We ran PBEsol on ZrHfC2 (space group P4/mmm) and found that its unit cell volume is 49.88 Å³, its number of atoms in the cell is 4 and its volume per atom is 12.47 Å³.
When Hg2Pd9Sr (space group I4/mmm) is calculated with r²SCAN, the unit-cell volume (24 atoms) is 406.3 Å³.
We ran PBEsol on InBSb2 (space group P3m1) and found that its volume of the unit cell is 100.8 Å³ and its number of atoms in the cell is 4.
We ran r²SCAN on TiNiS2 (space group Pnma) and found that its cell volume (16 atoms) is 244.6 Å³ and its volume per atom is 15.29 Å³.